Formula; Symmetry; Functional; Remark; Result
tetragonal LaAu2As2; I4/mmm, no. 139; r2SCAN; -; "reflectance (450 nm) 49 %; reflectance (550 nm) 53 %; reflectance (633 nm) 52 %; reflectance (650 nm) 52 %"
Ti3Ge(110)/hexagonal CdSe(11-20) junction; -; r²SCAN+rVV10; this method failed a lab check: work of separation; work of separation 1.59 J/m²